First-principles data

With r²SCAN+rVV10 and r²SCAN, we obtain for Ga₂Te₂Se (Cc, #9) an electron Frohlich coupling of 0.629, an electron polaron binding of 12 meV, a hole Frohlich coupling of 0.742, a hole polaron binding of 16 meV and a mean longitudinal polar phonon of 20 meV.
With r2SCAN meta-GGA, we obtain for SrBi₂O₆ (P3̄1m, #162) an electron Frohlich coupling of 1.71, an electron polaron binding of 89 meV, an electron polaron mass of 0.57 m_e, a hole Frohlich coupling of 5.52 and a mean longitudinal polar phonon of 51 meV.
Calculations on Pb₂SnO₄ (P4₂/mbc, #135) with r2SCAN meta-GGA yield an electron Frohlich coupling of 1.34, an electron polaron binding of 65 meV, an electron polaron mass of 0.43 m_e and a mean longitudinal polar phonon of 47 meV.
Calculations on rock-salt CdS with r2SCAN meta-GGA yield an electron Frohlich coupling of 0.930, an electron polaron binding of 31 meV, an electron polaron mass of 0.27 m_e and a mean longitudinal polar phonon of 33 meV.
Calculations on LaTeF (P6₃/mmc, #194) with r2SCAN meta-GGA yield an electron Frohlich coupling of 1.18, an electron polaron binding of 33 meV, an electron polaron mass of 0.43 m_e, a hole Frohlich coupling of 1.71, a hole polaron binding of 48 meV and a hole polaron mass of 1.3 m_e.
With r2SCAN meta-GGA, we obtain for K₂SrP₂O₇ (P2₁/c, #14) an electron Frohlich coupling of 3.84, an electron polaron binding of 173 meV, an electron polaron mass of 1.2 m_e and a mean longitudinal polar phonon of 43 meV.
With r2SCAN meta-GGA, we obtain for LaF3 (Pmmn) an electron Frohlich coupling of 11.3, a hole Frohlich coupling of 9.93 and a mean longitudinal polar phonon of 50 meV.
With r2SCAN meta-GGA, we obtain for ZnS (P3m1, #156) an electron Frohlich coupling of 0.526, an electron polaron binding of 22 meV, an electron polaron mass of 0.21 m_e and a mean longitudinal polar phonon of 42 meV.
Calculations on Nd₂TeS₂ (P3̄m1, #164) with r²SCAN+rVV10 and r²SCAN yield an electron Frohlich coupling of 1.26, an electron polaron binding of 36 meV, an electron polaron mass of 0.67 m_e, a hole Frohlich coupling of 1.17, a hole polaron binding of 33 meV and a hole polaron mass of 0.57 m_e.
With r2SCAN meta-GGA, we obtain for ScO2 (C2/m) an electron Frohlich coupling of 2.77, an electron polaron binding of 227 meV and a mean longitudinal polar phonon of 79 meV.
With r²SCAN+rVV10 and r²SCAN, we obtain for ScPSe₂S₂ (P1̄, #2) an electron Frohlich coupling of 0.975, an electron polaron binding of 35 meV, an electron polaron mass of 1.1 m_e, a hole Frohlich coupling of 1.10, a hole polaron binding of 40 meV and a hole polaron mass of 1.4 m_e.
With r2SCAN meta-GGA, we obtain for CaTiTeO₆ (P312, #149) an electron Frohlich coupling of 2.66, an electron polaron binding of 193 meV, an electron polaron mass of 1.6 m_e, a hole Frohlich coupling of 6.60 and a mean longitudinal polar phonon of 72 meV.
Calculations on Se2S (C2) with r²SCAN+rVV10 and r²SCAN yield an electron Frohlich coupling of 0.151, an electron polaron binding of 3.1 meV, an electron polaron mass of 0.32 m_e and a mean longitudinal polar phonon of 20 meV.
Calculations on Sr3MoO6 (C2/m) with r2SCAN meta-GGA yield an electron Frohlich coupling of 4.21, an electron polaron binding of 226 meV, an electron polaron mass of 3.9 m_e, a hole Frohlich coupling of 6.28 and a mean longitudinal polar phonon of 50 meV.
Calculations on CaSc₂ZrO₆ (R3, #146) with r2SCAN meta-GGA yield an electron Frohlich coupling of 5.83, a hole Frohlich coupling of 4.47, a hole polaron binding of 393 meV and a mean longitudinal polar phonon of 82 meV.
Calculations on HfZr₃S₈ (R3̄m, #166) with r²SCAN+rVV10 and r²SCAN yield an electron Frohlich coupling of 1.34, an electron polaron binding of 51 meV, an electron polaron mass of 0.68 m_e, a hole Frohlich coupling of 1.78, a hole polaron binding of 71 meV and a hole polaron mass of 1.4 m_e.
With r2SCAN meta-GGA, we obtain for Ba₃Lu₄O₉ (R32, #155) an electron Frohlich coupling of 3.29, an electron polaron binding of 148 meV, an electron polaron mass of 1.3 m_e, a hole Frohlich coupling of 4.98, a hole polaron binding of 233 meV and a mean longitudinal polar phonon of 42 meV.
With r2SCAN meta-GGA, we obtain for LiSr₂(CN₂)I₃ (Fd3̄m, #227) an electron Frohlich coupling of 3.25, an electron polaron binding of 87 meV, an electron polaron mass of 1.2 m_e, a hole Frohlich coupling of 5.60 and a mean longitudinal polar phonon of 26 meV.
Calculations on Ho₃CuSiS₇ (P6₃, #173) with r2SCAN meta-GGA yield an electron Frohlich coupling of 1.45, an electron polaron binding of 46 meV, an electron polaron mass of 0.94 m_e, a hole Frohlich coupling of 1.89, a hole polaron binding of 60 meV and a hole polaron mass of 1.6 m_e.
With r2SCAN meta-GGA, we obtain for Ba₂ZnMoN₄ (Pmmn, #59) an electron Frohlich coupling of 1.78, an electron polaron binding of 88 meV, an electron polaron mass of 1.3 m_e, a hole Frohlich coupling of 3.10, a hole polaron binding of 157 meV and a hole polaron mass of 5.4 m_e.
With r2SCAN meta-GGA, we obtain for LiScGe₂O₆ (P2₁/c, #14) an electron Frohlich coupling of 2.06, an electron polaron binding of 154 meV, an electron polaron mass of 0.79 m_e and a mean longitudinal polar phonon of 73 meV.
Calculations on LaSc3S6 (P21/m) with r2SCAN meta-GGA yield an electron Frohlich coupling of 1.29, an electron polaron binding of 57 meV, an electron polaron mass of 1.0 m_e, a hole Frohlich coupling of 1.13, a hole polaron binding of 50 meV and a hole polaron mass of 0.73 m_e.
Calculations on Ca₂PdF₆ (Cmce, #64) with r2SCAN meta-GGA yield an electron Frohlich coupling of 17.2 and a mean longitudinal polar phonon of 52 meV.
With r2SCAN meta-GGA, we obtain for CsBeAsO4 (Pna21) an electron Frohlich coupling of 2.78, an electron polaron binding of 141 meV, an electron polaron mass of 0.86 m_e, a hole Frohlich coupling of 8.07 and a mean longitudinal polar phonon of 49 meV.
With r2SCAN meta-GGA, we obtain for BaSr(O₂)₂ (C2/m, #12) an electron Frohlich coupling of 4.64, an electron polaron binding of 201 meV, a hole Frohlich coupling of 9.94 and a mean longitudinal polar phonon of 40 meV.
Calculations on BaYAgSe₃ (Cmcm, #63) with r²SCAN+rVV10 and r²SCAN yield an electron Frohlich coupling of 1.77, an electron polaron binding of 41 meV, an electron polaron mass of 0.95 m_e, a hole Frohlich coupling of 1.57, a hole polaron binding of 37 meV and a hole polaron mass of 0.68 m_e.
With r²SCAN+rVV10 and r²SCAN, we obtain for Ca₃Se₂S (P3̄m1, #164) an electron Frohlich coupling of 1.40, an electron polaron binding of 52 meV, an electron polaron mass of 0.54 m_e, a hole Frohlich coupling of 1.65, a hole polaron binding of 62 meV and a hole polaron mass of 0.91 m_e.
Calculations on Rb3InS3 (C2/m) with r²SCAN+rVV10 and r²SCAN yield an electron Frohlich coupling of 2.22, an electron polaron binding of 54 meV, an electron polaron mass of 0.53 m_e and a mean longitudinal polar phonon of 23 meV.
With r2SCAN meta-GGA, we obtain for LuCuO₂ (P6₃/mmc, #194) an electron Frohlich coupling of 1.56, an electron polaron binding of 83 meV, an electron polaron mass of 0.92 m_e, a hole Frohlich coupling of 4.20, a hole polaron binding of 237 meV and a hole polaron mass of 14 m_e.
Calculations on delta-ZnAu₂(CN)₄ with r2SCAN meta-GGA yield an electron Frohlich coupling of 1.83, an electron polaron binding of 59 meV and an electron polaron mass of 1.8 m_e.
Calculations on half-Heusler ThRhSb with r²SCAN+rVV10 and r²SCAN yield an electron Frohlich coupling of 0.275, an electron polaron binding of 5.1 meV, an electron polaron mass of 0.38 m_e, a hole Frohlich coupling of 0.268, a hole polaron binding of 5.0 meV and a hole polaron mass of 0.37 m_e.
Calculations on La4YN5 (I4) with r2SCAN meta-GGA yield an electron Frohlich coupling of 1.05, an electron polaron binding of 54 meV, an electron polaron mass of 0.35 m_e and a mean longitudinal polar phonon of 52 meV.